Calculated properties

LiMgRbTe₂ [I4̄m2, tetragonal] by TM => volume of the conventional unit cell 309.2 Å³, number of atoms in the cell 10, volume per atom 30.92 Å³
RuLuB₄ [Pbam, orthorhombic] by DFT-r2SCAN => unit cell volume (24 atoms) 235.0 Å³
Zr3RhGa5 [P-62m] by DFT-r2SCAN => unit cell volume (Z = 1) 154.7 Å³
Mg3CrH7 [Cmcm] by DFT-r2SCAN => unit cell volume 403.0 Å³, number of formula units Z 4